DFT results

Within DFT-HSE06, Li3BiZn2O6 (space group C2/m) is found to have a cell volume per atom of 10.0 Å³ per atom.

Within DFT-r2SCAN, Ba3MgIn (space group Cmcm, No. 63) is found to have a lightness (L*) of 81, a CIELAB a* (+ red, − green) of -11, a b* (CIELAB color) of 6 and a CIE 1976 a,b chroma of 12.

Sr2GdIrO6 (space group C2/m) was studied in DFT-r2SCAN, where its magnetisation μ_0M equals 0.42 T and its spin polarization P at the Fermi energy equals 100 %.

the rock salt-structured KBr(110)–Au(001) interface was studied in r2SCAN+rVV10 (remark: this method failed a lab check: a work of adhesion's change between two substrates), where its interface separation energy equals 0.470 J/m2, its work of adhesion (capped at twice the metal surface energy) equals 0.473 J/m2 and its contact angle equals 131 deg.

Within DFT-r2SCAN, Cu2MnGeTe2S2 (space group Fmm2, No. 42) is found to have a Mn NQCC (absolute value) of 32.1 MHz, a Mn NQR frequency ν_NQR (highest line) of 9.58 MHz, a Ge-site V_zz of -3.64 ×10²¹ V/m², an electric field gradient asymmetry η at the germanium nucleus of 0.58, a Ge NQCC (absolute value) of 17.2 MHz and a Ge NQR frequency ν_NQR (highest line) of 2.79 MHz.

Within DFT-r2SCAN, ZnRu2O6 (space group P321) is found to have a mean vibrational wavenumber of the Zn sublattice of 192 cm-1, a mean vibrational wavenumber of the Ru sublattice of 249 cm-1 and a mean vibrational wavenumber of the O sublattice of 450 cm-1.

Within DFT-r2SCAN, NiAuAl4 (space group P4/mmm) is found to have an unscreened intraband plasma energy of 7.08 eV, a lowest principal unscreened plasma frequency of 6.63 eV, a lowest-energy plasmon of 2.30 eV, a width of the transparent region above the plasmon frequency of 0.00 eV, a plasmonic figure of merit −ε′/ε″ at 633 nm of 1.9 and a solar energy absorption of an opaque layer of 29 %.

Within DFT-r2SCAN, double perovskite barium holmium niobate is found to have an n-type DOS effective mass of 5.0 m0, an effective conduction band density of states (300 K) of 2.8e+20 cm⁻³, a gap to the next-higher conduction band of 0.00 eV, an effective hole mass of 2.2 m0, a m_dh* of 7.2 m0 and an effective valence band density of states (300 K) of 4.9e+20 cm⁻³.

ScRhZn4 (1 1 0) (space group F-43m, No. 216) (terminated by a half layer of Zn, with ScRhZn2 beneath) was studied in DFT-r2SCAN, where its outward relaxation of surface Zn atoms relative to the slab center equals -0.01 Å.

Within DFT-HSE06, Pb6Se5 (space group C2/m, No. 12) is found to have a calculated band gap with SOC of 0.00 eV.

TlCdFeCl5 (space group C2/c, No. 15) was studied in r2SCAN+U+rVV10 shifted to the HSE06 gap, where its index of refraction at 589 nm along a principal axis tilted 32° from a equals 1.89, its principal refractive index at 589 nm (axis inclined 53° to c) equals 1.91 and its index of refraction along b at a wavelength of 589 nm equals 1.92.

Sc2AuAl2 (space group P4/mbm, No. 127) was studied in DFT-r2SCAN, where its C_abs/V of a small sphere in water (400–700 nm) equals 15 μm²/μm³ and its C_abs/V of a small sphere in water (700–1350 nm) equals 7.3 μm²/μm³.

Within DFT-r2SCAN, Zr3Co8Al (space group R3m) is found to have a mass per unit volume of 7.93 g/cc.

Within r2SCAN+rVV10, AgGaSe2 (silver gallium diselenide) (space group P-4m2, No. 115) is found to have a mean vibrational wavenumber of the Ag sublattice of 75 cm-1, a mean vibrational wavenumber of the Ga sublattice of 170 cm-1 and a mean vibrational wavenumber of the Se sublattice of 154 cm-1.

Within DFT-r2SCAN, Sc2Te (space group Immm, No. 71) is found to have a shortest Sc–Sc bond length of 2.87 Å and a d_NN(Sc–Te) of 2.96 Å.

SrZn2GaSi (space group I4mm, No. 107) (+0.8% uniaxial strain along [100]) was studied in optB86b-vdW, where its density of electronic states g(E) within roughly 0.2 eV on either side of the Fermi level equals 0.254 states/eV per atom.

Pd4PtAg (space group Fddd) was studied in DFT-r2SCAN, where its formation energy equals -0.03 eV per atom.

Within r2SCAN with HSE06 band edges, a V_Al center in langasite-type Ca3Al3NbSi2O14 (in the growth that favours it most) (remark: further charges may be stable) is found to have an E_form (E_F at midgap) of 3.50 eV.

Within DFT-HSE06, Li15Mn4O(PO4)3P4 (space group P2, No. 3) is found to have a formation energy of -1.87 eV per atom.

Within DFT-HSE06, ordered SnAs0.25P0.75 (space group Pm-3m, No. 221) is found to have a density of electronic states g(E) within roughly 0.2 eV on either side of the Fermi level of 0.289 states/eV per atom.

B2PAs (space group P-4m2) (+1.5% biaxial strain in the (100) plane) was studied in GLLB-SC, where its calculated minimum direct band gap equals 1.667 eV.

Within r2SCAN+rVV10, ZrSiTe (zirconium silicon telluride) (space group P4/nmm, No. 129) is found to have an a-axis thermal pressure coefficient at 300 K of 2.4 MPa/K, a thermal pressure slope ∂P_th/∂T along b at 300 K of 2.4 MPa/K and a ∂P_c/∂T at constant strain at 300 K of 1.3 MPa/K.

A sheet of AlGeTe3 (space group P-31m) (2 layers) was studied in r2SCAN+D3(BJ), where its hole effective mass m_h* harmonically averaged over directions equals 0.239 m0.

BaSrCaF6 (space group Imm2, No. 44) was studied in GW (G0W0 from r2SCAN), where its calculated bandgap equals 10.01 eV.

Within DFT-r2SCAN, scheelite-type CaMoO4 (space group I41/a) (at 600 K) is found to have a frequency ω at which the normalized cumulative κ_L reaches 50% of 75 cm-1 and a frequency ω at which the normalized cumulative κ_L reaches 90% of 368 cm-1.

Within r2SCAN with HSE06 band edges, an Al_Zn center in ZnWO3F2 (space group Cmcm, No. 63) (in the growth that favours it most) (remark: further charges may be stable) is found to have an energy of formation for net charge +1 with the electron chemical potential at the VBM of -3.29 eV and an energy of formation for net charge 0 with the electron chemical potential at the VBM of 1.19 eV.

Within r2SCAN+rVV10, fcc Th(111) on top of rhombohedral GeSb2Te4(0001) (remark: this method failed a lab check: work of separation) is found to have a work of separation per unit area of 1.26 J/m2.

Within DFT-r2SCAN, Bi4Ti3O12 (BIT) (space group Cc, No. 9) is found to have a wavenumber ν̃ of the most intense IR line of 244 cm-1, an I_IR of the strongest band of 3772 km/mol, a ΣI_IR of 29966 km/mol and a highest polar LO phonon frequency of 876 cm-1.

Within r2SCAN+U, CaTaWO6 (space group P4_2nm, No. 102) is found to have a Ta NQCC (absolute value) of 2063 MHz, a Ta NQR frequency ν_NQR (highest line) of 419 MHz, a W-site V_zz of -6.74 ×10²¹ V/m² and an electric field gradient asymmetry η at the tungsten nucleus of 0.15.

Within r2SCAN with HSE06 band edges, a C_N center in Ca3AlN3 (space group P2_1/c, No. 14) (site 4e at 0.26 0.62 0.53, in the growth that favours it most) is found to have an E_form (E_F at midgap) of 2.47 eV.

BiMn6O8(PO4) (space group F-43m, No. 216) was studied in r2SCAN+U, where its Bi-site V_zz equals 0.00 ×10²¹ V/m², its Mn-site V_zz equals 5.45 ×10²¹ V/m², its electric field gradient asymmetry η at the manganese nucleus equals 0.07, its Mn NQCC (absolute value) equals 43.5 MHz, its Mn NQR frequency ν_NQR (highest line) equals 13.0 MHz and its P-site V_zz equals 0.00 ×10²¹ V/m².

Within DFT-HSE06, Mn3Cr2Sn(PO4)6 (space group P1) is found to have a calculated minimum vertical gap between the valence and conduction bands of 1.47 eV.